First-principles data

AFI-type AlPO<sub>4</sub> by r2SCAN+rVV10 => magnetic moment 0.0 μB per atom
cubic Li<sub>2</sub>InSn (space group No. 225) by r²SCAN => formation energy -0.3 eV per atom
orthorhombic LiZr<sub>2</sub>N<sub>3</sub> (space group No. 71) by r2SCAN, of the electrons alone, at long wavelengths => refractive index 2.984, birefringence 0.305
trigonal ordered NbS<sub>1.25</sub>Se<sub>0.75</sub> (space group No. 156) by PBE+SOC (remark: doubtful: the average over energy may be far from the value at the Fermi level itself, and can even change the other way) => density of states within about 0.4 eV of the Fermi level 0.696 states/eV per atom